DFT results

Task: estimate the r2SCAN+rVV10 and r2SCAN result for La2TeS2 (P-3m1).
Answer: effective LO phonon energy ħω_LO 29 meV

Task: estimate the r2SCAN+rVV10 and r2SCAN result for BiSbTe2S (R3m).
Answer: effective LO phonon energy ħω_LO 21 meV